crystal	symmetry	method	volume of the unit cell [Å³]	number of atoms in the cell	volume per atom [Å³]
lutetium oxyselenide	P-3m1, No. 164	PBE	82.75	5	16.55